Calculated properties

rutile RuO2(101) on tetragonal FeF2(101); r2SCAN+rVV10; shortest interfacial contact distance: 1.86 angstrom; interface dipole Δ: 0.97 eV
GdCu4Au (space group F-43m); r2SCAN; CIE 1976 lightness: 78; CIELAB a*: -4; CIELAB b*: -2; C* value in CIELAB color space: 4
monoclinic Ba2TiO4, point defect Lu_Ba (8-fold site), 1 in every 8 substituted; HSE06; calculated width of the largest electronic gap close to EF: 2.965 eV; calculated HOMO-LUMO gap: 1.575 eV; total spin magnetic moment of the cell: 1 μ_B; maximum site-projected spin moment: 0.437 μ_B
In(101) on Ta2Si(101) (CuAl2 structure); r2SCAN+rVV10; work of interfacial separation per unit area: 2.46 J/m²; work of adhesion (capped at twice the metal surface energy): 1.03 J/m²; contact angle θ: 0 degrees; interfacial separation: 2.05 angstrom